First-principles data

r2SCAN+U predicts that monoclinic Lu$_{3}$Ni$_{2}$TaO$_{9}$ in #9 has a net moment m per formula unit of 0.00 μ_B. PBEsol predicts that cubic Cu$_{3}$O$_{4}$ in #227 (remark: other calculations of this phase find no net moment) has a net moment per formula unit of 2.16 μB. r2SCAN predicts that tetragonal BaZnMnN$_{2}$ in #129 has a net moment per formula unit of 0.00 μB. PBEsol gives CoPtPd5 in R3m (remark: another spin order may be lower) a total magnetic moment per formula unit of 3.10 μB. r2SCAN gives Cs2NaAgF6 in Fm-3m a total magnetic moment of 0.00 μB/formula unit. r2SCAN+rVV10 predicts that orthorhombic K$_{2}$NiSe$_{2}$ in #71 has a magnetic moment of 0.00 μB/formula unit. HSE06+D3 predicts that CeSi in Pnma has a total spin moment per formula unit of 1.5 μB. HSE06 predicts that orthorhombic Co$_{3}$Si in #63 (remark: doubtful: the cells may be in different spin or electronic states, so their differences needn't come from the stated change) has a magnetic moment per formula unit of 4.18 μB.